Simulation summary

Formula; Symmetry; Method; Result
Ac2CN3I; Cmmm; r2SCAN shifted to the HSE06 gap; "calculated blueshift of the absorption onset from the bandgap 0.91 eV; photon energy at which the direct absorption coefficient reaches 10 μm⁻¹ 3.98 eV; direct-transition absorption coefficient α(589 nm) 0.00 per μm; maximum theoretical PV efficiency for a 0.5-micrometer-thick absorber (direct absorption only) 1.6 %"
Hf2ZrS6; C2/m; r2SCAN+rVV10 shifted to the HSE06 gap; "calculated blueshift of the absorption onset from the bandgap 0.95 eV; photon energy at which the direct absorption coefficient reaches 10 μm⁻¹ 2.80 eV; direct-transition absorption coefficient α(589 nm) 0.23 per μm; maximum theoretical PV efficiency for a 0.5-micrometer-thick absorber (direct absorption only) 10.3 %"
VPuPaO6; P-31c; r2SCAN shifted to the HSE06 gap; "calculated blueshift of the absorption onset from the bandgap 0.03 eV; photon energy at which the direct absorption coefficient reaches 10 μm⁻¹ 1.61 eV; direct-transition absorption coefficient α(589 nm) 57 per μm; maximum theoretical PV efficiency for a 0.5-micrometer-thick absorber (direct absorption only) 32.1 %"
LaKTeSe; R3m; r2SCAN+rVV10 shifted to the HSE06 gap; "calculated blueshift of the absorption onset from the bandgap 0.55 eV; photon energy at which the direct absorption coefficient reaches 10 μm⁻¹ 3.08 eV; direct-transition absorption coefficient α(589 nm) 0.00 per μm; maximum theoretical PV efficiency for a 0.5-micrometer-thick absorber (direct absorption only) 4.3 %"
Rb3Pb2NpS6; C2/m; r2SCAN+rVV10 shifted to the HSE06 gap; "calculated blueshift of the absorption onset from the bandgap 0.08 eV; photon energy at which the direct absorption coefficient reaches 10 μm⁻¹ 2.34 eV; direct-transition absorption coefficient α(589 nm) 7.0 per μm; maximum theoretical PV efficiency for a 0.5-micrometer-thick absorber (direct absorption only) 28.7 %"
Cu2AmO2(PO4)2; C2/m; r2SCAN shifted to the HSE06 gap; "calculated blueshift of the absorption onset from the bandgap 0.12 eV; photon energy at which the direct absorption coefficient reaches 10 μm⁻¹ 3.42 eV; direct-transition absorption coefficient α(589 nm) 0.00 per μm; maximum theoretical PV efficiency for a 0.5-micrometer-thick absorber (direct absorption only) 6.4 %"
NH4PH2Se2; Cmme; r2SCAN+rVV10 shifted to the HSE06 gap; "calculated blueshift of the absorption onset from the bandgap 0.09 eV; photon energy at which the direct absorption coefficient reaches 10 μm⁻¹ 3.10 eV; direct-transition absorption coefficient α(589 nm) 0.00 per μm; maximum theoretical PV efficiency for a 0.5-micrometer-thick absorber (direct absorption only) 5.3 %"
LuSb2O4Cl; P4/mmm; r2SCAN shifted to the HSE06 gap; "calculated blueshift of the absorption onset from the bandgap 0.70 eV; photon energy at which the direct absorption coefficient reaches 10 μm⁻¹ 4.05 eV; direct-transition absorption coefficient α(589 nm) 0.00 per μm; maximum theoretical PV efficiency for a 0.5-micrometer-thick absorber (direct absorption only) 7.7 %"
C16H15N3O5; P-1; r2SCAN+rVV10 shifted to the HSE06 gap; "calculated blueshift of the absorption onset from the bandgap 1.02 eV; photon energy at which the direct absorption coefficient reaches 10 μm⁻¹ 4.09 eV; direct-transition absorption coefficient α(589 nm) 0.00 per μm; maximum theoretical PV efficiency for a 0.5-micrometer-thick absorber (direct absorption only) 2.8 %"
Pu2AgO8; C2/m; r2SCAN shifted to the HSE06 gap; "calculated blueshift of the absorption onset from the bandgap 0.27 eV; photon energy at which the direct absorption coefficient reaches 10 μm⁻¹ 1.95 eV; direct-transition absorption coefficient α(589 nm) 16 per μm; maximum theoretical PV efficiency for a 0.5-micrometer-thick absorber (direct absorption only) 22.5 %"
NiCeCsS3; Cmcm; r2SCAN+rVV10 shifted to the HSE06 gap; "calculated blueshift of the absorption onset from the bandgap 0.09 eV; photon energy at which the direct absorption coefficient reaches 10 μm⁻¹ 1.91 eV; direct-transition absorption coefficient α(589 nm) 34 per μm; maximum theoretical PV efficiency for a 0.5-micrometer-thick absorber (direct absorption only) 27.4 %"
UBeSr2S5; Cmc21; r2SCAN shifted to the HSE06 gap; "calculated blueshift of the absorption onset from the bandgap 0.10 eV; photon energy at which the direct absorption coefficient reaches 10 μm⁻¹ 2.50 eV"